B2 RuAl (Pm-3m) (-1% biaxial strain in the (001) plane) was studied in DFT (PBEsol), where its mean density of states in a window of roughly ±0.2 eV centred on E$_F$ equals 0.758 states/eV per atom, its mean Fermi speed equals 5.756 10⁵ m/s, its orientationally averaged unscreened plasma frequency equals 7.942 eV, its ab-plane unscreened plasma frequency equals 7.941 eV, its c-axis unscreened plasma energy equals 7.945 eV and its (ρλ)_avg over directions equals 5.507 10⁻¹⁶ Ω m².
Gd3Pt4Se (P4/mmm) was studied in r2SCAN meta-GGA, where its ρ equals 12.97 g cm⁻³, its signed distance to the hull of all other phases (positive above) equals 35 meV per atom, its atomisation energy per atom equals 6.01 eV/atom and its N(E$_F$) equals 0.28 per eV per atom.